compound & symmetry & theory & result \\
\hline
LiNi2Ga & Fm-3m & DFT (r2SCAN) & conventional cell volume 178.4 Å³; number of formula units Z 4 \\
ThRhAsO & P4/nmm & DFT (r2SCAN) & conventional cell volume (Z = 2) 135.1 Å³; volume per atom 16.89 Å³ \\
Al2Si8C9O & Pmc21 & r²SCAN+rVV10 & conventional cell volume 418.4 Å³; number of formula units Z 2 \\
Sr4BaTe5 & I4/mmm & PET-OMat-S (machine-learned potential) & conventional cell volume 788.5 Å³; number of formula units Z 2 \\
Ni2InGe & Fm-3m & MACE-MPA-0 (machine-learned potential) & conventional cell volume 232.3 Å³; number of formula units Z 4 \\
CrMoF6 & R-3 & DFT (r2SCAN) & conventional cell volume (hexagonal axes) 307.9 Å³; number of formula units Z 3; volume per atom 12.83 Å³ \\
RbKAgNbO4 & I-4 & hybrid DFT (HSE06) & conventional cell volume 328.3 Å³; number of atoms in the cell 16 \\
ZrW2MoC4 & C2/m & MACE-MPA-0 (machine-learned potential) & conventional cell volume (16 atoms) 176.9 Å³ \\
Mn3Ta2O8 & I41/a & BEEF-vdW & conventional cell volume 1299 Å³; number of atoms in the cell 104 \\
Nb5In & P4/mmm & r²SCAN+SOC & conventional cell volume (Z = 1) 111.6 Å³ \\
Fe4Mn & I4/mmm & DFT-PBEsol & conventional cell volume (Z = 2) 107.7 Å³ \\
SrAlNbO5 & C2/c & DFT-PBEsol & conventional cell volume (32 atoms) 423.2 Å³; volume per atom 13.22 Å³ \\
Hf2V2CN2 & Imm2 & MACE-MPA-0 (machine-learned potential) & conventional cell volume 166.6 Å³; number of formula units Z 2; volume per atom 11.90 Å³ \\
Ca3Ga3TaSi2O14 & P321 & BEEF-vdW & conventional cell volume (23 atoms) 296.2 Å³; volume per atom 12.88 Å³ \\
TiWO5 & Cc & SevenNet-l3i5 (machine-learned potential) & conventional cell volume (28 atoms) 332.5 Å³ \\
In2AlP2Sb & Imm2 & DFT-PBEsol & conventional cell volume 317.5 Å³; number of atoms in the cell 12 \\
KThBr5 & Cmcm & r²SCAN+rVV10 & conventional cell volume 992.6 Å³; number of formula units Z 4 \\
BSe & R-3m & optB86b-vdW & conventional cell volume (hexagonal axes, 12 atoms) 195.7 Å³; volume per atom 16.31 Å³ \\
ordered Zn2Sn0.5Si0.5O4 & I-4 & MACE-MPA-0 (machine-learned potential) & conventional cell volume 360.9 Å³; number of atoms in the cell 28 \\
4H-GaP & P63mc & r²SCAN+rVV10 & conventional cell volume (Z = 4) 160.6 Å³ \\
Ca2Cr5O10 & P-1 & r²SCAN+U & conventional cell volume (Z = 1) 202.6 Å³; volume per atom 11.92 Å³ \\
K2MgH3F & Immm & r²SCAN+D4 & conventional cell volume 214.7 Å³; number of atoms in the cell 14; volume per atom 15.34 Å³ \\
Y6Te5S & C2/m & DFT (r2SCAN) & conventional cell volume 675.4 Å³; number of formula units Z 2 \\
SrMnP2 & Cccm & DFT (r2SCAN) & conventional cell volume 345.0 Å³; number of atoms in the cell 16; volume per atom 21.56 Å³ \\